First-principles data

compound  space group  functional  result
silica  C222₁  r2SCAN meta-GGA  conventional cell volume 357.8 Å³; number of formula units Z 8
MgNSY  P4/mmm  PET-OMat-S+D3(BJ) (machine-learned potential)  conventional cell volume (4 atoms) 64.15 Å³
C₂GePb₃  Imm2  PBE+D3  conventional cell volume (Z = 2) 275.1 Å³
LuScIn4S8  C2/m  r2SCAN meta-GGA  conventional cell volume 669.9 Å³; number of atoms in the cell 28
Ag₄S₆SeTe  Cm  DFT (PBEsol)  conventional cell volume 511.7 Å³; number of atoms in the cell 24
C₃N₅Y  P1  r²SCAN+rVV10  conventional cell volume (Z = 5) 636.8 Å³
lanthanum copper germanide (LaCuGe)  P6̄m2  DFT (PBEsol)  conventional cell volume 63.80 Å³; number of formula units Z 1
copper germanide (Cu₇Ge)  Immm  PET-MAD-S 1.6 (machine-learned potential)  conventional cell volume 191.2 Å³; number of formula units Z 2; volume per atom 11.95 Å³
La5Nb2O12  C2/m  MACE-MPA-0 (machine-learned potential)  conventional cell volume (38 atoms) 597.8 Å³
Sc₅MnPd₄ intermetallic  P4/mmm  r²SCAN+rVV10  conventional cell volume 179.0 Å³; number of formula units Z 1
O₇Sc₂SiTi  Cm  rigid-ion Morse (force field)  conventional cell volume (Z = 2) 274.6 Å³; volume per atom 12.48 Å³
gamma-copper iodide  F4̄3m  LAK  conventional cell volume 234.3 Å³; number of formula units Z 4
Mg2TiO4  P-3m1  SevenNet-l3i5+D3(BJ) (machine-learned potential)  conventional cell volume 157.8 Å³; number of atoms in the cell 14
C20H18FeO  P21  r²SCAN+rVV10  conventional cell volume (80 atoms) 719.2 Å³
KMgNaP₂Zn  Pmm2  DFT-LDA  conventional cell volume 124.4 Å³; number of formula units Z 1
vanadium ruthenium nitride (VRuN)  I4̄m2  DFT (PBE)  conventional cell volume 132.3 Å³; number of atoms in the cell 12
strontium rhodium arsenide (SrRh₂As₂)  P3₂21  r2SCAN meta-GGA  conventional cell volume 307.8 Å³; number of atoms in the cell 15
rubidium manganese zinc arsenide (RbMn₂Zn₂As₃)  P4̄m2  r²SCAN+rVV10  conventional cell volume 176.5 Å³; number of formula units Z 1
silver thallium gallium selenide (Ag₃TlGa₂Se₆)  I4̄  PET-OMAD-S (machine-learned potential)  conventional cell volume (Z = 4) 1230 Å³
calcium selenide (Ca₂Se₃)  I4₁md  PET-OMat-S (machine-learned potential)  conventional cell volume (Z = 4) 505.2 Å³
tungsten molybdenum nitride (WMo₅N₃)  P3m1  HSE12s  conventional cell volume (9 atoms) 104.9 Å³
barium bismuth magnesium oxide (Ba₄Bi₃MgO₁₂)  Im3̄m  HSE06 hybrid DFT  conventional cell volume (Z = 2) 609.2 Å³; volume per atom 15.23 Å³
potassium fluoride (K₃₅F₃₉)  P2/m  r2SCAN meta-GGA  conventional cell volume 1480 Å³; number of atoms in the cell 74; volume per atom 20.00 Å³
double perovskite Ba₂ILiO₆  -  r2SCAN meta-GGA  conventional cell volume (40 atoms) 550.8 Å³
Ag₂CdSSe₃Si  Cm  r²SCANh  conventional cell volume 395.0 Å³; number of atoms in the cell 16
lead bromide iodide  Pnma  r²SCAN+rVV10  conventional cell volume (Z = 4) 392.6 Å³
NdNi2GeSb  P4/nmm  SevenNet-l3i5 (machine-learned potential)  conventional cell volume 183.7 Å³; number of atoms in the cell 10; volume per atom 18.37 Å³
CoAg  P-3m1  MACE-MPA-0 (machine-learned potential)  conventional cell volume (Z = 2) 58.98 Å³
AsIn₂Sb  P3m1  PBE+D3  conventional cell volume (4 atoms) 130.6 Å³
SnReS4  C2/m  r²SCAN+rVV10  conventional cell volume (12 atoms) 256.5 Å³; volume per atom 21.38 Å³
CHf₃N₅Zr₃  Cm  PET-MAD-S 1.6 (machine-learned potential)  conventional cell volume 286.6 Å³; number of atoms in the cell 24
Co₁₃Pt₃ intermetallic  P6̄m2  r2SCAN meta-GGA  conventional cell volume 187.8 Å³; number of atoms in the cell 16; volume per atom 11.74 Å³